Simulation summary

crystal & space group & case & theory & remark & result \\
\hline
Sc2Zr3Zn3 & Immm & - & r2SCAN & - & bare intraband plasma frequency ħω_p 2.47 eV; lowest bare plasma energy over all polarisations 1.66 eV; lowest plasmon energy ħω_pl 14.38 eV; solar absorptivity of the opaque material 44 %; luminous transmittance T_lum for a 10 nm thin film 20 %; width of the hyperbolic region 0.00 eV \\
W2MoSe2S4 & P-6m2 & - & r2SCAN+rVV10 & - & formation energy -0.84 eV per atom \\
Ca3GaN3 & P6_3/m, #176 & T/K = 600 & r2SCAN & - & frequency ω at which the normalized cumulative κ_L of 100 nm grains reaches 50% 88 1/cm; frequency ω at which the normalized cumulative κ_L of 100 nm grains reaches 90% 232 1/cm \\
SrIn2O4 & Cmcm, #63 & - & PBEsol & - & highest zone-center phonon frequency of the computed cell 605.9 1/cm \\
Ca4PoTe3 & Pm-3m & - & r2SCAN & - & V/N 33.2 Å³/atom \\
Ni6SiSe2 & I4mm, #107 & - & r2SCAN & - & net magnetization 0.01 μB per atom \\
ScNi2Pt2Au & Imm2, #44 & - & PBEsol+DMFT & - & largest paramagnetic-state d-shell local moment at long times 0.230 Bohr magnetons; maximum short-time (τ = 0) d-shell moment 1.033 Bohr magnetons; quasiparticle mass enhancement 1.575 \\
La2MgPdO6 & P2_1/c, #14 & - & r2SCAN & - & La phonon band center 130 1/cm; Mg phonon band center 344 1/cm; Pd phonon band center 272 1/cm; O phonon band center 403 1/cm \\
MgZrN2 & R-3m, #166 & - & r2SCAN & - & D_calc 5.20 g/cm3; E_hull (compound itself excluded from the hull) 11 meV atom⁻¹; E_coh 5.84 eV per atom \\
Nb2Ru3Ge2 & R3m, #160 & - & r2SCAN+SOC & The undoped crystal's own electrons and holes change the coefficient by 10 μV/K or more up to 10¹⁸ per cm³ at 300 K, up to 10¹⁹ at 600 K and up to 10²⁰ at 900 K, and the second set's often at heavier doping and lower temperature too. Those values, of which some even have their sign reversed, hang on the gap, and on giving electrons and holes the same relaxation time. HSE06 gives these bands a gap of 0.69 eV & 300 K thermoelectric power (TEP) without doping -184 μV K⁻¹; 600 K thermoelectric power (TEP) without doping -106 μV K⁻¹; 900 K thermoelectric power (TEP) without doping -74 μV K⁻¹ \\
CaCo2O4 & Cmcm, #63 & - & r2SCAN+U shifted to the HSE06 gap & - & photon energy hν at the 1 per micron onset of direct absorption 2.93 eV; calculated absorption onset energy minus bandgap 0.17 eV; photon energy hν at the 10 per micron onset of direct absorption 3.00 eV; absorption coefficient at 589 nm from direct transitions 0.00 per μm; photovoltaic efficiency limit of a 0.5 μm film from direct optical transitions 5.0 % \\
Tb3WO6(BO3) & P63 & Nb on W's site & r2SCAN with HSE06 band edges & further charges may be stable & zero-phonon transition energy for electron capture by the q = 0 defect 3.83 eV; lattice relaxation energy for electron capture by the 0 charge state 1.25 eV; mean phonon energy ħω for electron capture at q = 0 55 meV; Huang–Rhys factor (lower bound) for electron capture in the 0 charge state 22.8; classical electron capture barrier ΔE_b (initial charge 0) 1.34 eV; E_em (radiative e⁻ capture, initial charge 0) 2.59 eV \\
LaFCl2 & P6_3/mmc, #194 & ε_biax = +0.8% in the (0001) plane & SevenNet-l3i5+D3(BJ) (machine-learned potential) & - & E_strain 1.416 meV atom⁻¹; mean in-plane stress σ_∥ (positive = tensile) 1.158 GPa \\
VCoRuIr & Pmmm & - & r2SCAN+SOC & - & orbital moment μ_L of Co for b-axis magnetisation 0.056 Bohr magnetons; m_orb(Co) for M ∥ c 0.039 Bohr magnetons \\
shcherbinaite (V2O5) & - & Si at the vanadium position (Si_V) & HSE06 & - & (1+/2+) thermodynamic transition level above the valence band edge 1.26 eV; (1+/2+) thermodynamic transition level below the conduction band edge 2.00 eV; (0/1+) thermodynamic transition level above the valence band edge 1.81 eV; donor ionization energy (0/1+) 1.45 eV; acceptor ionization energy (1-/0) 2.09 eV; (1-/0) thermodynamic transition level below the conduction band edge 1.17 eV \\
Pr2Ti2O5S2 & I4/mmm, #139 & - & PBEsol & - & V/N 15.2 Å³/atom \\